* Mg2Zn3Al in R-3m: r²SCAN cell parameter a 5.205 angstrom, c-axis lattice parameter 12.75 angstrom
* AgZnAlF6 in P-31c, In_Zn center: r2SCAN with HSE06 band edges (remark: further charges may be stable) 0–0 transition energy for hole capture starting from charge state -1 3.10 eV, relaxation energy for hole capture in charge state -1 1.52 eV, ⟨ħω⟩ (h⁺ capture, initial q = -1) 33 meV, lower bound on the electron–phonon coupling strength (Huang–Rhys S) for hole capture at defect charge -1 46.8, PL peak position for radiative hole capture by the -1 charge state 1.58 eV
* Hf2Fe5AlB2 in P4/mbm: r²SCAN μ_0M_s 0.48 T, spin polarisation P(E_F) -65 %
* LiHf3N4 in I4/mmm: r²SCAN lowest plasma energy E_p over electric-field directions 4.13 eV, intermediate principal plasma energy normalized to the largest 1, α_sol (flat surface) 49 %, quasi-static Q_LSPR (−ε_1/ε_2) at 555 nm 0.00, R(555 nm) 11 %
* As12Sb31Te5Se52 glass: r2SCAN+rVV10 (remark: a learned potential made the glass; its conductivities tend to be high) amorphous limit of thermal conductivity (Cahill–Pohl) at room temperature 0.25 W/m·K, Cahill minimum lattice thermal conductivity κ_min at high temperature 0.25 W/m·K, longitudinal sound velocity 2.18 km s⁻¹, shear wave speed 1.15 km s⁻¹
* Hf2FePtBi2 in I-42d, temperature: 300 K: r²SCAN frequency at 50% cumulative lattice thermal conductivity 47 cm-1, frequency at 90% cumulative lattice thermal conductivity 107 cm-1
* ScRu2Ga in P4/mmm: r²SCAN shear modulus 79.1 GPa, E 207 GPa, Poisson's ratio ν 0.31, mass density 8.79 g cm⁻³, bulk modulus of elasticity 178 GPa, universal anisotropy factor A_U 0.04
* Ca2SnI6 in R-3m: LDA theoretical smallest direct gap 2.176 eV
* Ba5SrZrO8 in Immm: r²SCAN average volume per atom 20.3 Å³/atom
* Cs3UNp2S6 in C2/m: r2SCAN+rVV10 nearest-neighbour bond length d(U–S) 2.82 angstrom, nearest-neighbour bond length d(Np–S) 2.83 angstrom, nearest-neighbour bond length d(Cs–S) 3.48 angstrom
* Ta3B2 in P4/mbm: r²SCAN B_0 273 GPa
* HfRuPtAl in I-4m2: r²SCAN ε_2 at 0.5 eV excluding the intraband (Drude) term 9.4, ε_2 at 0.75 eV excluding the intraband (Drude) term 11, ε_2 at 1 eV excluding the intraband (Drude) term 12, ε_2 at 1.25 eV excluding the intraband (Drude) term 12, ε_2 at 1.5 eV excluding the intraband (Drude) term 12, ε_2 at 2 eV excluding the intraband (Drude) term 19
* Sn(100)–single-layer MoTe2 interface: r2SCAN+rVV10 unrelaxed interfacial cleavage energy 0.408 J m⁻², vertical distance between the monolayer and the surface 3.463 angstrom, work function Φ of the contact 4.136 eV
* Br2ICl in C2/m, +3% biaxial strain in the (001) plane: HSE06+D3 d_max from Br to its first coordination shell 2.714 angstrom, (001) out-of-plane strain -2.610 %
* LiFe(PO4)(OH) in P-1: r2SCAN+U phonon free energy at 50 K 112 meV per atom, phonon free energy at 100 K 112 meV per atom, phonon free energy at 200 K 106 meV per atom, phonon free energy at 298 K 95 meV per atom, phonon free energy at 600 K 30 meV per atom, phonon free energy at 1000 K -106 meV per atom
* PtCrTaO6 in P4_2nm: r2SCAN+U Curie–Weiss θ -35 K
* Sc4Al3N7 in R3m: PET-OMat-S (machine-learned potential) C44 137.5 GPa, ν (Hill average) 0.222, aggregate compressional wave velocity V_P 9.886 km s⁻¹, transverse sound velocity v_t of the polycrystalline aggregate 5.912 km s⁻¹, θ_D from elastic constants 897.9 K
* CaGe3S4 in Pm: DD-RSH-CAM with spin-orbit coupling theoretical electronic band gap 1.06 eV
* ZnBi2O6 in P-31m, neutral Bi_i center, 27-atom cell, chemical potentials of the pure elements: MACE-MPA-0 (machine-learned potential) (remark: doubtful: the cells may differ in a second way, such as a distortion that only some of them made, so their differences needn't come from the stated change) defect formation energy -4.45 eV
* InSb2Se in C2/m, holes: HSE06+SOC (PF/τ)_max (300 K) 6.5 ×10¹⁰ W/(m K² s), (PF/τ)_max (600 K) 16 ×10¹⁰ W/(m K² s), (PF/τ)_max (900 K) 26 ×10¹⁰ W/(m K² s)
* Sr2Mn2O4Se in Pnma: r²SCAN B_0 76 GPa
* Zn2ZrGe2 in Cmcm: r2SCAN+SOC (remark: doubtful: it includes the strain energy of another functional's geometry) formation enthalpy -0.35 eV per atom
* Sb10Te3 in R-3m: r2SCAN+D4 mass density 6.46 g cm⁻³, DOS at E_F 0.07 per eV per atom
* Rb3Mn2PaO8 in C2: r2SCAN+U shifted to the HSE06 gap refractive index extrapolated to infinite wavelength 1.97, high-frequency relative permittivity 3.88, refractive index n (λ = 589 nm) 2.12, long-wavelength refractive-index anisotropy 0.119, refractive-index anisotropy at 589 nm 0.118, threshold energy for direct absorption of 1 per micrometer 2.38 eV
* Ta2PdS6 in C2/m, Vac_Pd center, in the growth environment that most promotes this defect: r2SCAN+rVV10 with HSE06 band edges (remark: further charges may be stable) defect formation energy E^f for a mid-gap Fermi level 1.31 eV
* Cu2TiTe3 in C2/m, I_Te center, most favourable growth environment for this defect, position 4i, (x, y, z) = (0.09, 0, 0.83): r2SCAN with HSE06 band edges formation energy at the VBM for charge state +1 0.74 eV, formation energy at the VBM for charge state 0 1.03 eV
* Ti7Nb2Mn12AlSn2 in P-3m1: r²SCAN (remark: the magnetic order is undecided) total magnetic moment per atom 0.56 μB per atom
* EuPdSi in P2_13, 151Eu Mössbauer spectrum: r²SCAN chemical isomer shift of europium with respect to EuF3 -8.6 mm/s, europium nuclear quadrupole coupling e²Qq 0.15 mm/s, principal EFG component V_zz at the Eu site 0.117 ×10²¹ V/m², η_Q(Eu) 0.00
* 15R-carborundum, at a pressure of 20 GPa: mTASK theoretical smallest direct gap 4.144 eV [measured: SiC (3C, F-43m) at ambient pressure: smallest direct gap = 6.0 eV (298 K)]
* Hf2AuB2 in Cmmm: r²SCAN Fermi-level DOS including spin-orbit effects 0.37 per eV per atom
* BaVF7 in Pa-3: r²SCAN shear modulus 24 GPa, E 63 GPa
* LiF2H in R-3m: PBEsol theoretical smallest direct gap 8.325 eV